First-principles data

Crystal & Symmetry & Theory & ε″ (interband, 3 eV) & ε″ (interband, 5 eV) \\
\hline
Sr6RhGa2 & P-62m & r2SCAN & 6.2 & 3.9 \\